Computed values

Within r2SCAN+SOC, electrons in the conduction band of Ca5(PO4)3F (calcium fluoride phosphate) in P63/m is found to have a Seebeck coefficient α for a doping density of 1e+18/cm³ at 600 K of -504 μV K⁻¹, a Seebeck coefficient α for a doping density of 1e+19/cm³ at 600 K of -308 μV K⁻¹, a Seebeck coefficient α for a doping density of 1e+20/cm³ at 600 K of -131 μV K⁻¹ and a Seebeck coefficient α for a doping density of 1e+21/cm³ at 600 K of -30 μV K⁻¹. Within r2SCAN+SOC, electrons in Ca6TiO8 in Fm-3m is found to have a Seebeck coefficient α for a doping density of 1e+18/cm³ at 600 K of -776 μV K⁻¹, a Seebeck coefficient α for a doping density of 1e+19/cm³ at 600 K of -578 μV K⁻¹, a Seebeck coefficient α for a doping density of 1e+20/cm³ at 600 K of -381 μV K⁻¹ and a Seebeck coefficient α for a doping density of 1e+21/cm³ at 600 K of -192 μV K⁻¹. Free holes in Ba3GeS5 in Pnma was studied in r2SCAN+SOC, where its Seebeck coefficient α for a doping density of 1e+18/cm³ at 600 K equals 727 μV K⁻¹, its Seebeck coefficient α for a doping density of 1e+19/cm³ at 600 K equals 529 μV K⁻¹, its Seebeck coefficient α for a doping density of 1e+20/cm³ at 600 K equals 332 μV K⁻¹ and its Seebeck coefficient α for a doping density of 1e+21/cm³ at 600 K equals 141 μV K⁻¹. Free holes in ZnWO4 (zinc tungstate) in P21/c was studied in r2SCAN+SOC (remark: The undoped crystal's own electrons and holes change the coefficient by 10 μV/K or more up to 10¹⁸ per cm³ at 900 K, and the second set's often at heavier doping and lower temperature too. Those values hang on the gap, and on giving electrons and holes the same relaxation time. r2SCAN usually makes a gap too narrow. HSE06 gives these bands a gap of 2.03 eV), where its Seebeck coefficient α for a doping density of 1e+18/cm³ at 600 K equals 578 μV K⁻¹, its Seebeck coefficient α for a doping density of 1e+19/cm³ at 600 K equals 382 μV K⁻¹, its Seebeck coefficient α for a doping density of 1e+20/cm³ at 600 K equals 204 μV K⁻¹ and its Seebeck coefficient α for a doping density of 1e+21/cm³ at 600 K equals 109 μV K⁻¹. Within HSE06+SOC, electrons in the conduction band of RbAlF4 (rubidium tetrafluoroaluminate) in P4/mbm is found to have a Seebeck coefficient α for a doping density of 1e+18/cm³ at 600 K of -492 μV K⁻¹, a Seebeck coefficient α for a doping density of 1e+19/cm³ at 600 K of -297 μV K⁻¹ and a Seebeck coefficient α for a doping density of 1e+20/cm³ at 600 K of -123 μV K⁻¹. Free holes in SiSe2 (silicon diselenide) in P21/c was studied in HSE06+SOC, where its Seebeck coefficient α for a doping density of 1e+18/cm³ at 600 K equals 769 μV K⁻¹, its Seebeck coefficient α for a doping density of 1e+19/cm³ at 600 K equals 570 μV K⁻¹, its Seebeck coefficient α for a doping density of 1e+20/cm³ at 600 K equals 372 μV K⁻¹ and its Seebeck coefficient α for a doping density of 1e+21/cm³ at 600 K equals 173 μV K⁻¹. Within r2SCAN+SOC, holes in AgRhF4 in P21/c (remark: The undoped crystal's own electrons and holes change the coefficient by 10 μV/K or more up to 10¹⁸ per cm³ at 600 K and up to 10¹⁹ at 900 K, and the second set's often at heavier doping and lower temperature too. Those values hang on the gap, and on giving electrons and holes the same relaxation time. r2SCAN usually makes a gap too narrow. HSE06 gives these bands a gap of 2.27 eV) is found to have a Seebeck coefficient α for a doping density of 1e+18/cm³ at 600 K of 688 μV K⁻¹, a Seebeck coefficient α for a doping density of 1e+19/cm³ at 600 K of 520 μV K⁻¹, a Seebeck coefficient α for a doping density of 1e+20/cm³ at 600 K of 324 μV K⁻¹ and a Seebeck coefficient α for a doping density of 1e+21/cm³ at 600 K of 142 μV K⁻¹. Within r2SCAN+SOC, electrons in the conduction band of HgPdP2O7 in C2/c is found to have a Seebeck coefficient α for a doping density of 1e+18/cm³ at 600 K of -713 μV K⁻¹, a Seebeck coefficient α for a doping density of 1e+19/cm³ at 600 K of -515 μV K⁻¹, a Seebeck coefficient α for a doping density of 1e+20/cm³ at 600 K of -318 μV K⁻¹ and a Seebeck coefficient α for a doping density of 1e+21/cm³ at 600 K of -130 μV K⁻¹.